A neutral vacant Pd site (VPd) in rhombohedral Pd$_{2}$AuBi$_{4}$ (R-3m, rhombohedral) (relative to the pure elements, supercell of 28 atoms) was studied in SevenNet-l3i5 (machine-learned potential), where its formation energy equals 0.81 eV.

Neutral interstitial C (C$_\text{i}$) in tetragonal W$_{2}$Si (I4/mcm, tetragonal) (Si-rich limit, 24-atom supercell) was studied in MS-PBEl (remark: doubtful: it includes the strain energy of another functional's geometry), where its formation energy equals 2.95 eV.